- MnTa2O6 (C2/m): PBE net magnetic moment 0.00 μB per formula unit
- AgInS2 (Pna21): r²SCAN+rVV10 net magnetic moment 0.00 μB per formula unit